Computed values

| compound | space group | case | theory | result |
|---|---|---|---|---|
| Co8 Hf2 Sn3 Ti3 | No. 221 | double counting: fixed, bands: r2scan, kelvin: 600 | r2SCAN+DMFT at 600 K with a fixed double counting | magnetic ions' share of the states at the poorer edge of the gap by DMFT, taken as 0 if there is no gap or a wide band sets it 0.00 % |
| Al8 Co1 Fe4 Ni1 Pd2 | No. 123 | - | PBEsol+DMFT at 600 K with a fixed double counting | magnetic ions' share of the states at the poorer edge of the gap by DMFT, taken as 0 if there is no gap or a wide band sets it 0.00 % |
| CeCrB4 | Pbam | - | r2SCAN+DMFT at 600 K with a fixed double counting and no 4f levels on trivalent Ce | magnetic ions' share of the states at the poorer edge of the gap by DMFT, taken as 0 if there is no gap or a wide band sets it 0.00 %; mean lasting moment of the Cr atoms by DMFT 0.40 μB |
| C1 Co1 Y1 | No. 123 | - | PBEsol+DMFT at 600 K with a fixed double counting | magnetic ions' share of the states at the poorer edge of the gap by DMFT, taken as 0 if there is no gap or a wide band sets it 0.00 % |
| Al1 C1 Mn2 | No. 194 | j: 0.88, double counting: fixed, bands: r2scan, kelvin: 600 | r2SCAN+DMFT at 600 K with J = 0.88 eV and a fixed double counting | magnetic ions' share of the states at the poorer edge of the gap by DMFT, taken as 0 if there is no gap or a wide band sets it 0.00 % |
| KNi2O4 | P21/m | u: 13.0, double counting: following, kelvin: 600 | PBEsol+DMFT at 600 K with U = 13 eV | magnetic ions' share of the states at the poorer edge of the gap by DMFT, taken as 0 if there is no gap or a wide band sets it 0.00 % |
| Cu1 Mn1 Se4 V1 | No. 74 | double counting: fixed, kelvin: 600 | r2SCAN+DMFT at 600 K with a fixed double counting | magnetic ions' share of the states at the poorer edge of the gap by DMFT, taken as 0 if there is no gap or a wide band sets it 0.00 % |
| TlCr3S5 | C2/m | - | r2SCAN+DMFT at 600 K with a fixed double counting | magnetic ions' share of the states at the poorer edge of the gap by DMFT, taken as 0 if there is no gap or a wide band sets it 51 %; mean lasting moment of the Cr atoms by DMFT 2.98 μB |
| Fe2TiAl | Fm-3m | - | PBEsol+DMFT at 600 K with a fixed double counting | magnetic ions' share of the states at the poorer edge of the gap by DMFT, taken as 0 if there is no gap or a wide band sets it 0.00 % |
| Co2 Lu1 | No. 227 | double counting: fixed, bands: pbesol, kelvin: 600 | PBEsol+DMFT at 600 K with a fixed double counting | magnetic ions' share of the states at the poorer edge of the gap by DMFT, taken as 0 if there is no gap or a wide band sets it 0.00 % |
| O15 Sr4 Tc5 | No. 83 | double counting: following, bands: r2scan, kelvin: 600 | r2SCAN+DMFT at 600 K | magnetic ions' share of the states at the poorer edge of the gap by DMFT, taken as 0 if there is no gap or a wide band sets it 0.00 % |
| Ruddlesden-Popper Sr3Cr2O7 | - | double counting: following, bands: pbesol, kelvin: 600 | PBEsol+DMFT at 600 K | magnetic ions' share of the states at the poorer edge of the gap by DMFT, taken as 0 if there is no gap or a wide band sets it 0.00 % |
| B1 Co4 La1 | No. 191 | double counting: fixed, bands: pbesol, kelvin: 600 | PBEsol+DMFT at 600 K with a fixed double counting | magnetic ions' share of the states at the poorer edge of the gap by DMFT, taken as 0 if there is no gap or a wide band sets it 0.00 % |
| B2 VMn | - | double counting: fixed, bands: pbesol, kelvin: 600 | PBEsol+DMFT at 600 K with a fixed double counting | magnetic ions' share of the states at the poorer edge of the gap by DMFT, taken as 0 if there is no gap or a wide band sets it 0.00 % |
| Cu2CoSiO5 | C2/m | double counting: fixed, bands: pbesol, kelvin: 600 | PBEsol+DMFT at 600 K with a fixed double counting | magnetic ions' share of the states at the poorer edge of the gap by DMFT, taken as 0 if there is no gap or a wide band sets it 39 % |